Simulation summary

## ilmenite-type LiTaO3
r2SCAN results
cell volume (hexagonal axes, Z = 6): 335.1 Å³

## MnH2CPO6 (space group C2/m)
r2SCAN+U results
cell volume (44 atoms): 462.4 Å³
volume per atom: 10.51 Å³

## AgAsO3 (space group R-3)
MACE-MPA-0+D3(BJ) (machine-learned potential) results
cell volume (hexagonal axes, 30 atoms): 368.0 Å³

## Cs2TaI6 (space group Fm-3m)
r2SCAN results
cell volume: 1583 Å³
number of atoms in the cell: 36

## Ba3Gd2O7 (space group I4/mmm)
r2SCAN results
cell volume (Z = 2): 427.0 Å³

## La15Cu16AlO48 (space group Cm)
r2SCAN+U results
cell volume: 1846 Å³
number of atoms in the cell: 160
volume per atom: 11.54 Å³

## In5BAs4Sb2 (space group P3m1)
PBEsol results
cell volume (12 atoms): 334.5 Å³

## HfWSn (space group I4/mmm)
rev-vdW-DF2 results
cell volume: 247.5 Å³
number of formula units Z: 4

## monoclinic ZnWO4
r2SCAN results
cell volume (12 atoms): 132.4 Å³

## Ca2Nb2O7 (space group Cmcm)
r2SCAN results
cell volume: 587.0 Å³
number of formula units Z: 4

## Co5Pd3 (space group P-6m2)
PBE results
cell volume (Z = 1): 101.9 Å³

## PbSnO3 (space group C2/m)
rev-vdW-DF2 results
cell volume: 313.1 Å³
number of formula units Z: 4
volume per atom: 15.65 Å³

## cubic BaF2
PBE results
cell volume: 246.4 Å³
number of formula units Z: 4
volume per atom: 20.53 Å³

## KRuS3 (space group R-3m)
r2SCAN results
cell volume (hexagonal axes): 688.0 Å³
number of atoms in the cell: 30

## Sc2Pt4ZnCd (space group Cmmm)
r2SCAN results
cell volume: 261.1 Å³
number of formula units Z: 2

## WCu (space group R-3m)
PBEsol results
cell volume (hexagonal axes, 6 atoms): 83.60 Å³
volume per atom: 13.93 Å³